DFT-r2SCAN run on Bi2MgO6 (P42/mnm) finished: magnitude of the Mg quadrupole coupling constant = 3.23 MHz, highest nuclear quadrupole resonance frequency of magnesium = 0.910 MHz
DFT-r2SCAN run on MgZnSnF6 (P312) finished: magnitude of the Zn quadrupole coupling constant = 3.65 MHz, highest nuclear quadrupole resonance frequency of zinc = 1.10 MHz, V_zz(Sn) = -1.83 ×10²¹ V/m², Sn quadrupolar asymmetry parameter η_Q = 0.00, V_zz(F) = -5.26 ×10²¹ V/m², F quadrupolar asymmetry parameter η_Q = 0.71
DFT-r2SCAN run on intermetallic LaNiPdAl (#186) finished: magnitude of the Ni quadrupole coupling constant = 15.0 MHz, highest nuclear quadrupole resonance frequency of nickel = 7.49 MHz, V_zz(Pd) = 11.4 ×10²¹ V/m², Pd quadrupolar asymmetry parameter η_Q = 0.00, magnitude of the Pd quadrupole coupling constant = 183 MHz, highest nuclear quadrupole resonance frequency of palladium = 54.8 MHz
DFT-r2SCAN run on Ca2CuAuP2 (calcium copper gold phosphide) (#187) finished: magnitude of the Cu quadrupole coupling constant = 49.8 MHz, highest nuclear quadrupole resonance frequency of copper = 24.9 MHz
r2SCAN+U run on La2CoGeO6 (#14) finished: magnitude of the Co quadrupole coupling constant = 104 MHz, highest nuclear quadrupole resonance frequency of cobalt = 22.2 MHz, V_zz(Ge) = -0.58 ×10²¹ V/m², Ge quadrupolar asymmetry parameter η_Q = 0.35, magnitude of the Ge quadrupole coupling constant = 2.75 MHz, highest nuclear quadrupole resonance frequency of germanium = 0.454 MHz
DFT-r2SCAN run on Ac2SeSF2 (P-3m1) finished: magnitude of the S quadrupole coupling constant = 0.964 MHz, highest nuclear quadrupole resonance frequency of sulfur = 0.482 MHz, V_zz(F) = -3.70 ×10²¹ V/m², F quadrupolar asymmetry parameter η_Q = 0.00
r2SCAN+rVV10 run on C10H6Cl6CoN2 (#117) finished: magnitude of the N quadrupole coupling constant = 3.39 MHz, highest nuclear quadrupole resonance frequency of nitrogen = 2.70 MHz
DFT-r2SCAN run on SrGaSnH (strontium gallium tin hydride) (#156) finished: magnitude of the H quadrupole coupling constant = 0.030 MHz, highest nuclear quadrupole resonance frequency of hydrogen = 0.023 MHz
r2SCAN+U run on MgMn2(BO3)2 (R-3) finished: magnitude of the Mn quadrupole coupling constant = 13.6 MHz, highest nuclear quadrupole resonance frequency of manganese = 4.08 MHz, V_zz(B) = 2.79 ×10²¹ V/m², B quadrupolar asymmetry parameter η_Q = 0.00, magnitude of the B quadrupole coupling constant = 2.74 MHz, highest nuclear quadrupole resonance frequency of boron = 1.37 MHz
r2SCAN+rVV10 run on CdSnSbAs (I212121) finished: magnitude of the Sb quadrupole coupling constant = 323 MHz, highest nuclear quadrupole resonance frequency of antimony = 89.3 MHz, V_zz(As) = -15.3 ×10²¹ V/m², As quadrupolar asymmetry parameter η_Q = 0.63, magnitude of the As quadrupole coupling constant = 115 MHz, highest nuclear quadrupole resonance frequency of arsenic = 61.1 MHz
r2SCAN+rVV10 run on AlSO2Cl3 (#2) finished: magnitude of the S quadrupole coupling constant = 35.2 MHz, highest nuclear quadrupole resonance frequency of sulfur = 17.6 MHz
DFT-r2SCAN run on intermetallic TaNiPd (#63) finished: magnitude of the Ni quadrupole coupling constant = 7.58 MHz, highest nuclear quadrupole resonance frequency of nickel = 3.84 MHz, V_zz(Pd) = -4.44 ×10²¹ V/m², Pd quadrupolar asymmetry parameter η_Q = 0.11, magnitude of the Pd quadrupole coupling constant = 70.9 MHz, highest nuclear quadrupole resonance frequency of palladium = 21.2 MHz
DFT-r2SCAN run on Ca2Cu4ZnGe3 (calcium copper zinc germanide) (#115) finished: magnitude of the Zn quadrupole coupling constant = 1.31 MHz, highest nuclear quadrupole resonance frequency of zinc = 0.392 MHz
r2SCAN+rVV10 run on RbSb4F13 (#87) finished: magnitude of the Sb quadrupole coupling constant = 492 MHz, highest nuclear quadrupole resonance frequency of antimony = 147 MHz
DFT-r2SCAN run on SrZnF4 (P21/c) finished: magnitude of the Zn quadrupole coupling constant = 21.4 MHz, highest nuclear quadrupole resonance frequency of zinc = 5.73 MHz
DFT-r2SCAN run on SrSbO2F (P21/m) finished: magnitude of the Sb quadrupole coupling constant = 534 MHz, highest nuclear quadrupole resonance frequency of antimony = 154 MHz, V_zz(F) = 0.78 ×10²¹ V/m², F quadrupolar asymmetry parameter η_Q = 0.65